DFT results

Task: estimate the r2SCAN+rVV10 result for GaIrSe3 (P-3m1).
Answer: total spin moment per formula unit 0.00 μB